When tetragonal lanthanum iridium gallium phosphide LaIr2GaP (P4/nmm) is calculated with r2SCAN, the L* is 73, the redness (a*) is 3, the b* is 2 and the CIELAB chroma C* is 4. We ran r2SCAN on rhombohedral intermetallic SrCa2MgAu4 (R-3m) and found that its L* is 82, its redness (a*) is 2, its b* is 8 and its CIELAB chroma C* is 8. We ran r2SCAN on Ag8Zn2Al (C2/m) and found that its L* is 90, its redness (a*) is 6, its b* is 12 and its CIELAB chroma C* is 13. When tetragonal intermetallic Rh5Ir4Cu (P4/mmm) is calculated with r2SCAN, the L* is 91, the redness (a*) is -1, the b* is 2 and the CIELAB chroma C* is 2.